compound & space group & theory & result \\
\hline
T′-La2PdO4 & I4/mmm & SCAN & conventional cell volume 206.5 Å³; number of atoms in the cell 14 \\
Cs$_{3}$Ac(AsO$_{4}$)$_{2}$ & No. 164 & DFT-r2SCAN & conventional cell volume 292.6 Å³; number of formula units Z 1 \\
In$_{2}$WO$_{6}$ & No. 136 & DFT-r2SCAN & conventional cell volume 221.9 Å³; number of atoms in the cell 18 \\
FeCd$_{2}$ & No. 63 & DFT-HSE06 & conventional cell volume 223.6 Å³; number of formula units Z 4 \\